First-principles data

DFT (r2SCAN) gives the dysprosium cobalt silicide Dy2CoSi2 in C2/m (remark: 4f moments left out) a log moment slope with log volume of 1.45 and a hydrostatic bulk modulus of 101 GPa.